{"formula": "La12Co2Ir5", "sg": "C2/m", "xc": "DFT (r2SCAN)", "resistivity times mean free path along worst axis [×10⁻¹⁶ Ω m²]": 35.9}
{"formula": "Y8Pd2Cu", "sg": "C2/m", "xc": "DFT (r2SCAN)", "plasma frequency [eV]": 2.24, "rms Fermi velocity [×10⁵ m/s]": 2.30, "resistivity times mean free path [×10⁻¹⁶ Ω m²]": 23.9, "lowest plasma frequency [eV]": 1.94, "highest plasma frequency [eV]": 2.55, "resistivity times mean free path along best axis [×10⁻¹⁶ Ω m²]": 18.7}
{"formula": "Mg6PtAg", "sg": "I4/mmm", "xc": "DFT (PBEsol)", "formation energy [eV/atom]": -0.3}
{"formula": "TlAsF6", "sg": "R-3", "case": "holes", "xc": "r2SCAN+SOC", "highest power factor over relaxation time (300 K) [×10¹⁰ W/(m K² s)]": 22, "highest power factor over relaxation time (600 K) [×10¹⁰ W/(m K² s)]": 28, "highest power factor over relaxation time (900 K) [×10¹⁰ W/(m K² s)]": 28}